| Crystal | Space group | Functional | Unit cell volume [Å³] | Number of formula units Z | Volume per atom [Å³] |
|---|---|---|---|---|---|
| C8O4Te2 | Pnnm | rVV10 | 448.4 | 2 | 16.01 |